{"formula": "GeSn", "sg": "F-43m", "xc": "r²SCAN", "mean lattice thermal conductivity at 300 K [W/(m K)]": 37.52, "mean lattice thermal conductivity at 300 K with a single isotope of each element [W/(m K)]": 40.92}
{"formula": "AlFeHf", "sg": "Amm2", "xc": "r²SCAN", "volume [Å³ per atom]": 15.7}
{"formula": "amorphous La2Hf2O7", "case": "Cl on O's site, mean over sites", "xc": "HSE", "remark": "this method missed its lab check; a learned potential made the glass; only 2 of 6 sites gave a value", "vertical level above valence band (charge 0 to +1) [eV]": 2.88, "vertical level below conduction band (charge 0 to +1) [eV]": 2.49}
{"formula": "Cd2Cs4PbSn", "sg": "Amm2", "xc": "r²SCAN", "mean Bader charge (Cs) [e]": 0.67, "mean Bader charge (Cd) [e]": -0.28, "mean Bader charge (Pb) [e]": -1.05, "mean Bader charge (Sn) [e]": -1.05}
{"formula": "GaMgPt6", "sg": "P4/mmm", "xc": "r²SCAN", "remark": "metallic, and in good metals electrons carry most of the heat", "electronic thermal conductivity by Wiedemann Franz at 300 K [W/(m K)]": 32, "bulk over shear modulus": 2.61, "longitudinal sound speed [km/s]": 4.39, "transverse sound speed [km/s]": 2.21, "mean sound speed [km/s]": 2.48, "Debye temperature [K]": 299, "minimum lattice thermal conductivity [W/(m K)]": 0.80}
{"formula": "xenotime-type scandium orthoarsenate", "case": "H_i defect, growth conditions giving the lowest defect formation energy", "xc": "r2SCAN with HSE06 band edges", "remark": "further charges may be stable", "formation energy with Fermi level in mid gap [eV]": 0.82}
{"formula": "PdPtTi6", "sg": "Pm-3", "xc": "EAM (force field)", "remark": "without LO-TO splitting", "top optical phonon [cm⁻¹]": 410}
{"formula": "Bi2Te", "sg": "P-3m1", "xc": "optB86b-vdW", "volume [Å³ per atom]": 35.0}
{"formula": "thorium tritelluride", "sg": "Cmcm", "xc": "r2SCAN+rVV10", "nearest neighbours (Te–Te) [Å]": 2.76, "nearest neighbours (Th–Te) [Å]": 3.20}
{"formula": "SiZr3", "sg": "P42/n", "case": "(110) surface plane, terminated by 2 Zr, with ZrSi beneath", "xc": "r²SCAN", "tensile surface stress averaged over directions [N/m]": 1.1}
{"formula": "titanium orthosilicate", "sg": "P63mc", "xc": "HSE", "density [g/cm³]": 1.907, "mean distance to the nearest neighbour [Å]": 1.646, "lattice constant a [Å]": 5.567, "lattice constant c [Å]": 9.080, "mean distance from Si to its 4 nearest neighbours [Å]": 1.617, "mean distance from Ti to its 4 nearest neighbours [Å]": 1.791}
{"formula": "Ta8W", "sg": "I4/mmm", "case": "(100) surface plane, 14.7 Å thick film", "xc": "r²SCAN", "density of states within about 0.2 eV of the Fermi level [states/eV per atom]": 0.801}
{"formula": "Hf4O4S3Te", "sg": "Amm2", "xc": "rev-vdW-DF2", "volume [Å³ per atom]": 15.8}
{"formula": "CaInGeH", "sg": "P3m1", "xc": "r²SCAN", "density [g/cm³]": 4.663, "mean distance to the nearest neighbour [Å]": 2.245, "lattice constant a [Å]": 4.336, "lattice constant c [Å]": 4.998, "mean distance from the In site to its first shell of neighbours [Å]": 1.902}
{"formula": "AuNi2Pt", "sg": "Pmmm", "xc": "r²SCAN", "sizes of spin moments (with spin-orbit coupling, Ni) [μB]": 0.84, "sizes of spin moments (with spin-orbit coupling, Pt) [μB]": 0.31, "net spin moment (with spin-orbit coupling) [μB per formula unit]": 1.88}
{"formula": "Cu3Lu3S5Se", "sg": "P31m", "xc": "r²SCAN", "volume [Å³ per atom]": 19.9}
{"formula": "Mn3Ta", "sg": "R-3m", "xc": "r²SCAN", "energy of formation [eV per atom]": 0.07}
{"formula": "IrSiY", "sg": "Pnma", "xc": "r²SCAN", "electrons per atom (filled shells, Y 4d)": 2.2, "band centre from the Fermi level (filled shells, Y 4d) [eV]": -2.81, "electrons per atom (filled shells, Ir 5d)": 8.0, "band centre from the Fermi level (filled shells, Ir 5d) [eV]": -3.18, "electrons per atom (filled shells, Si 3p)": 2.9, "band centre from the Fermi level (filled shells, Si 3p) [eV]": -3.68}
{"formula": "B2CrFe", "sg": "Amm2", "xc": "r2SCAN+SOC", "spin magnetisation [T]": 0.99}
{"formula": "arsenic monoselenide", "sg": "C2/m", "case": "constrained to the AuSe lattice", "xc": "LDA", "remark": "doubtful: it relaxed to a cell whose proportions differ from the given one's by over 8%", "density of states within about 0.4 eV of the Fermi level [states/eV per atom]": 0.568}
{"formula": "As2CoNi", "sg": "P-3m1", "xc": "r²SCAN", "electrons per atom (filled shells, As 4p)": 3.6, "band centre from the Fermi level (filled shells, As 4p) [eV]": -4.45}
{"formula": "CdCl6CsSc", "sg": "P312", "case": "(11-20) surface plane, 13.3 Å thick film", "xc": "LDA", "surface electron affinity [eV]": 4.21}
{"formula": "AgO5TeV", "sg": "P21/c", "xc": "r²SCAN", "bulk modulus [GPa]": 46}
{"formula": "IrPtAl2", "sg": "P4/mmm", "xc": "HSE", "lowest optical phonon at the zone centre (negative if imaginary) [cm⁻¹]": 77.72}